Crystal  Space group  Theory  Remark  Result
Ba3Zn2AlSi3  P-62m  DFT (r2SCAN)  -  unit-cell volume (Z = 1) 245.1 Å³
strontium titanium tin oxide Sr$_2$TiSnO$_6$  C2/m, monoclinic  rigid-ion Morse (force field)  doubtful  unit-cell volume (20 atoms) 254.7 Å³; volume per atom 12.73 Å³
GaAl$_4$N$_2$P$_3$  I$\bar{4}$m2, tetragonal  DFT (PBEsol)  -  unit-cell volume (Z = 2) 313.7 Å³; volume per atom 15.68 Å³
lead hafnium oxide PbHf$_2$O$_6$  P4$_2$/mnm, tetragonal  DFT (r2SCAN)  -  unit-cell volume (18 atoms) 235.3 Å³; volume per atom 13.07 Å³
sodium aluminum fluoride Na$_3$AlF$_6$  I4/mmm, tetragonal  hybrid DFT (HSE06)  -  unit-cell volume 290.5 Å³; number of atoms in the cell 20
Be$_2$SeTe  I$\bar{4}$2d, tetragonal  DFT (PBEsol)  -  unit-cell volume 310.3 Å³; number of formula units Z 4
BaCdSbI  R-3m  r²SCAN+rVV10  -  unit-cell volume (hexagonal axes) 927.4 Å³; number of atoms in the cell 24
Ta2NbIr  Fm-3m  TPSS  -  unit-cell volume (Z = 4) 268.0 Å³; volume per atom 16.75 Å³
ZrTiO4  I41md  PBEsol+U  -  unit-cell volume (24 atoms) 278.6 Å³; volume per atom 11.61 Å³
Hf2TeS3  P3m1  DFT (r2SCAN)  -  unit-cell volume 307.9 Å³; number of formula units Z 2
In$_5$N$_2$P$_2$Sb  R3m, rhombohedral  DFT (PBEsol)  -  unit-cell volume (hexagonal axes, 30 atoms) 678.6 Å³
cubic perovskite KMnF$_3$  Pm$\bar{3}$m, cubic  LAK  -  unit-cell volume 73.65 Å³; number of formula units Z 1
Gd3AlP3  Cmce  PBE+U  -  unit-cell volume 1247 Å³; number of atoms in the cell 56; volume per atom 22.27 Å³
Co$_2$Ga$_3$ intermetallic  P$\bar{3}$m1, trigonal  DFT-LDA  -  unit-cell volume (5 atoms) 64.38 Å³
tetragonal GeS$_2$  I$\bar{4}$2d, tetragonal  DFT-LDA  -  unit-cell volume (12 atoms) 263.6 Å³
Ta$_2$NbW$_3$Al$_2$ intermetallic  C2, monoclinic  DFT (r2SCAN)  -  unit-cell volume 261.4 Å³; number of atoms in the cell 16
WSeO$_6$  P4/mmm, tetragonal  PET-OMAD-S (machine-learned potential)  -  unit-cell volume 103.3 Å³; number of formula units Z 1
barium indium selenide BaIn$_2$Se$_4$  I422, tetragonal  DFT (r2SCAN)  -  unit-cell volume 446.5 Å³; number of atoms in the cell 14; volume per atom 31.89 Å³
Mo$_3$IrCuAl$_3$ intermetallic  P3m1, trigonal  DFT (PBEsol)  -  unit-cell volume 123.5 Å³; number of atoms in the cell 8
cubic Laves phase MgZn$_2$  -  DFT (PBEsol)  -  unit-cell volume (Z = 8) 382.0 Å³
hafnium platinum telluride HfPtTe$_4$  C2/m, monoclinic  vdW-DF-cx  -  unit-cell volume 333.9 Å³; number of atoms in the cell 12
NbMo intermetallic  Pm$\bar{3}$m, cubic  AM05  -  unit-cell volume (Z = 1) 32.47 Å³; volume per atom 16.23 Å³
mercury cadmium fluoride HgCd$_3$F$_8$  Pm$\bar{3}$m, cubic  DFT (r2SCAN)  -  unit-cell volume 160.1 Å³; number of formula units Z 1; volume per atom 13.34 Å³
sodium calcium phosphide NaCaP  F$\bar{4}$3m, cubic  DFT (PBEsol)  -  unit-cell volume (12 atoms) 302.7 Å³